Simulation summary

Task: estimate the AM05 result for ordered Sn0.5Ge0.5 (F-43m) (remark: doubtful: it includes the strain energy of another functional's geometry).
Answer: energy difference ΔE with respect to the Amm2 phase -101.8 meV/atom